[r2SCAN+U fit to orders, Monte Carlo] orthorhombic AcMoO3 in Pnma, transition: Néel: T_N (fit to magnetic configurations) = 340 K
[PBE] orthorhombic vanadium(III) oxide in Cmc21: ρ_calc = 3.06 g/cm³, formation energy with respect to competing phases = 213 meV atom⁻¹, atomization energy per atom = 6.09 eV/atom, N(E_F) = 0.24 per eV per atom; vs expt.: V2O3 (R-3c): density = 4.87 g/cm³ (293 K), cohesive energy = 6.21 eV per atom (heats of formation)
[PBEsol+U] trigonal zinc silicon nitride in P3m1 (remark: doubtful): ⟨ε_∞⟩ = 5.440, n_∞ (orientational average) = 2.332; vs expt.: ZnSiN2 (Pna21): refractive index = 2.179 (film, at 676.4 nm, in the basal plane, TE min guided mode, assumed to be n_x)
[r2SCAN] tetragonal Fe2CoNi in P4/mmm: density of electronic states g(E) within roughly 0.2 eV on either side of the Fermi level = 0.856 states/eV per atom, mean Fermi speed = 3.447 10⁵ m/s, degree of spin polarisation around E_F = -69.92 %, largest local spin magnetic moment μ_spin = 3.260 Bohr magnetons